Computed values

Within r2SCAN0, rock salt NaBr [Fm-3m, no. 225] is found to have an electronic permittivity of 2.64. In the lab, it shows an electronic permittivity of 2.6 (rocksalt, long-wavelength electronic).
Within DFT (r2SCAN), K2Zn3O4 [C2/c] is found to have an electronic permittivity of 3.51, an ionic permittivity of 6.19, a refractive index of 1.87, a birefringence of 0.043, a reflectance below the gap of 0.092 and an electronic polarisability of 14.2 Å³ per formula unit.
Within hybrid DFT (HSE06), Y2TiSnO7 (yttrium titanium tin oxide) [Imma, no. 74] is found to have an electronic permittivity of 4.29, a refractive index of 2.07, a birefringence of 0.040, a reflectance below the gap of 0.121 and an electronic polarisability of 16.8 Å³ per formula unit.
Within r2SCAN and PBEsol+U, Pr2Fe2O3Se2 [I4/mmm] is found to have an electronic permittivity of 7.12, an ionic permittivity of 15.0, a refractive index of 2.67, a birefringence of 0.158, a reflectance below the gap of 0.207 and an electronic polarisability of 24.6 Å³ per formula unit.
Within hybrid DFT (HSE06), BiTiRuO6 (bismuth titanium ruthenium oxide) [P312, no. 149] is found to have an electronic permittivity of 7.10, a refractive index of 2.67, a birefringence of 0.145, a reflectance below the gap of 0.206 and an electronic polarisability of 18.2 Å³ per formula unit.
Within hybrid DFT (HSE06), In4Sn3O12 (indium tin oxide) [P1, no. 1] is found to have an electronic permittivity of 4.15, a refractive index of 2.04, a birefringence of 0.006, a reflectance below the gap of 0.117 and an electronic polarisability of 28.3 Å³ per formula unit.
KZn2(HPO4)(PO4) [P-1] was studied in hybrid DFT (HSE06), where its electronic permittivity equals 2.30, its refractive index equals 1.52, its birefringence equals 0.026, its reflectance below the gap equals 0.042 and its electronic polarisability equals 14.4 Å³ per formula unit.
LiSr2(CN2)I3 [Fd-3m, no. 227] was studied in hybrid DFT (HSE06), where its electronic permittivity equals 3.80, its refractive index equals 1.95, its birefringence equals 0.000, its reflectance below the gap equals 0.104 and its electronic polarisability equals 26.0 Å³ per formula unit.